Task: estimate the DFT (r2SCAN) result for monoclinic YAu₃Ga₂ (C2/m).
Answer: free-carrier plasma energy without interband screening 4.33 eV, minimum unscreened plasma energy over polarizations 3.28 eV, lowest plasmon energy 12.98 eV, −ε_1/ε_2 at 633 nm 0.44, solar absorptance α_s (opaque) 34 % and luminous transmittance T_lum for a 10 nm thin film 22 %

Task: estimate the DFT (r2SCAN) result for tetragonal LaNiIrAs₂ (P4/nmm).
Answer: free-carrier plasma energy without interband screening 4.05 eV, minimum unscreened plasma energy over polarizations 2.44 eV, lowest plasmon energy 16.59 eV, solar absorptance α_s (opaque) 47 %, luminous transmittance T_lum for a 10 nm thin film 43 % and bandwidth of hyperbolic dispersion 0.00 eV

Task: estimate the DFT (r2SCAN) result for hexagonal Mg₁₄CuZn (P6̄m2).
Answer: free-carrier plasma energy without interband screening 5.91 eV, minimum unscreened plasma energy over polarizations 5.79 eV, lowest plasmon energy 11.16 eV, −ε_1/ε_2 at 633 nm 2.7, solar absorptance α_s (opaque) 13 % and luminous transmittance T_lum for a 10 nm thin film 20 %

Task: estimate the DFT (r2SCAN) result for TiPd6In5 (Cmmm).
Answer: free-carrier plasma energy without interband screening 3.95 eV, minimum unscreened plasma energy over polarizations 3.04 eV, lowest plasmon energy 12.16 eV, −ε_1/ε_2 at 633 nm 0.48, solar absorptance α_s (opaque) 37 % and luminous transmittance T_lum for a 10 nm thin film 27 %

Q: What does DFT (r2SCAN) give for orthorhombic LaPt₄Si (Cmcm)?
A: The free-carrier plasma energy without interband screening is 3.49 eV, the minimum unscreened plasma energy over polarizations is 2.66 eV, the lowest plasmon energy is 20.40 eV, the solar absorptance α_s (opaque) is 42 %, the luminous transmittance T_lum for a 10 nm thin film is 21 % and the bandwidth of hyperbolic dispersion is 0.00 eV.

Q: What does DFT (r2SCAN) give for Sc10Si3Sb3 (P-62m)?
A: The free-carrier plasma energy without interband screening is 2.29 eV, the minimum unscreened plasma energy over polarizations is 2.19 eV, the lowest plasmon energy is 15.55 eV, the solar absorptance α_s (opaque) is 52 %, the luminous transmittance T_lum for a 10 nm thin film is 29 % and the bandwidth of hyperbolic dispersion is 0.00 eV.

Task: estimate the DFT (r2SCAN) result for orthorhombic CoNi₃Si₂ (Ibam).
Answer: free-carrier plasma energy without interband screening 3.37 eV, minimum unscreened plasma energy over polarizations 3.21 eV, lowest plasmon energy 19.43 eV, solar absorptance α_s (opaque) 45 %, luminous transmittance T_lum for a 10 nm thin film 22 % and bandwidth of hyperbolic dispersion 0.00 eV

Q: What does DFT (r2SCAN) give for La2Nb2N5 (C2/m)?
A: The free-carrier plasma energy without interband screening is 2.45 eV, the minimum unscreened plasma energy over polarizations is 1.78 eV, the lowest plasmon energy is 0.86 eV, the interband threshold energy E_ib is 0.84 eV, the energy width of the transparent range above the plasmon is 0.00 eV and the solar absorptance α_s (opaque) is 70 %.